With GGA-PBEsol, we obtain for MgZr₆Sn (P-6m2) a volume per atom of 21.6 A^3/atom. With r2SCAN meta-GGA, we obtain for the (111) surface plane of DyThNi₄ (Pmmm) a surface energy σ of 1.34 J m⁻².